First-principles data

[r²SCAN+rVV10] amorphous Ta₀.₅₉Ge₀.₂₁Hf₀.₂Ox (remark: a learned potential made the glass): density = 7.010 g/cm³, Young's modulus = 85.043 GPa, mean coordination of the cations = 5.451, mean bond length = 1.954 Å, formation energy = -2.884 eV/atom
[r²SCAN+rVV10] Sr3As4O12Cl2 (P-3): magnetic moment = 0.00 μB per atom
[r²SCAN+rVV10] cubic La₃Au₃Sb₄ (I-43d): shear modulus = 42.6 GPa, Young's modulus = 109 GPa, Poisson ratio = 0.28, density = 9.47 g/cm³, hydrostatic bulk modulus = 81.9 GPa, universal anisotropy index = 0.01
[r²SCAN+SOC] orthorhombic NbRhSi (Pnma), positive charge carriers (holes) (remark: The undoped crystal's own electrons and holes change the coefficient by 10 μV/K or more up to 10²¹ per cm³ at 300 K, up to 10²¹ at 600 K and up to 10²¹ at 900 K, and the second set's often at heavier doping and lower temperature too. Those values hang on the overlap, and on giving electrons and holes the same relaxation time. HSE06 gives these bands no gap): Seebeck coefficient at 300 K (doping 1e+18 per cm³) = 11 μV/K, Seebeck coefficient at 300 K (doping 1e+19 per cm³) = 11 μV/K, Seebeck coefficient at 300 K (doping 1e+20 per cm³) = 12 μV/K, Seebeck coefficient at 300 K (doping 1e+21 per cm³) = 9 μV/K
[r²SCAN] orthorhombic Ag₂CdPbSe₂Te₂ (Fmm2): lowest optical phonon at the zone centre (negative if imaginary) = 26.37 cm⁻¹
[r²SCAN] orthorhombic ordered NiSb₀.₅As₀.₅ (Pbcm): field gradient Vzz (Sb) = 9.53 ×10²¹ V/m², field gradient's asymmetry (Sb) = 0.29, quadrupole coupling size (Sb) = 125 MHz, highest NQR line (Sb) = 36.9 MHz, field gradient Vzz (As) = 3.58 ×10²¹ V/m², field gradient's asymmetry (As) = 0.09
[r²SCAN] CsOsF8 (P4/nmm) (remark: without LO-TO splitting): highest zone-center phonon = 660 cm⁻¹
[HSE] BiCd4O(BO3)3 (Cm): calculated band gap = 3.55 eV